First-principles data

tetragonal intermetallic MgMn2Rh3 [No. 123] / DFT (LDA) (remark: other calculations of this phase find no net moment) / magnetic moment 7.55 μB per formula unit
tetragonal YMnFeSi2 (yttrium manganese iron silicide) [No. 119] / DFT (r2SCAN) / net magnetic moment 0.00 μB per formula unit
Be2SnGeP4 [Pmn21] / DFT (r2SCAN) / magnetic moment per formula unit 0.00 μB
α′-NaV2O5 / revPBE (remark: in its own antiferromagnetic order) / magnetic moment 0.00 μB per formula unit
LiSbO3 [R-3] / DFT (r2SCAN) / total spin moment per formula unit 0.00 μB
Cu6SnO8 [Fm-3m] / r²SCAN+U / magnetic moment 0.00 μB per formula unit
tetragonal intermetallic NaAu4In2 [No. 140] / DFT (r2SCAN) / magnetic moment 0.00 μB per formula unit
rhombohedral CsRbO (cesium rubidium oxide) [No. 166] / DFT (r2SCAN) / total magnetic moment 0.00 μB per formula unit